r²SCAN+rVV10 predicts that HCdOF (Pmn21) has a unit cell volume of 90.71 Å³ and a number of atoms in the cell of 8.
r2SCAN gives SiO2 (R32) a unit-cell volume (hexagonal axes) of 431.2 Å³, a number of formula units Z of 9 and a volume per atom of 15.97 Å³.
r2SCAN predicts that Co2VGa (Fm-3m) has a unit cell volume of 187.0 Å³ and a number of atoms in the cell of 16.
SevenNet-0+D3(BJ) (machine-learned potential) gives LaSb2O4Br (P4/mmm) a unit-cell volume (8 atoms) of 136.5 Å³.